| crystal | space group | method | result |
|---|---|---|---|
| CeSn3 | Pm-3m | optB86b-vdW | volume of the unit cell 103.2 Å³; number of atoms in the cell 4 |
| BaSr5S2Se4 | C2/m | GGA-PBEsol | volume of the unit cell (Z = 2) 708.8 Å³ |
| Na3NbSe4 | Cmc21 | GGA-PBE | cell volume V (Z = 4) 860.5 Å³; volume per atom 26.89 Å³ |
| MoTiSiGe3 | C2 | PET-OMAD-S (machine-learned potential) | unit cell volume (12 atoms) 176.7 Å³; volume per atom 14.72 Å³ |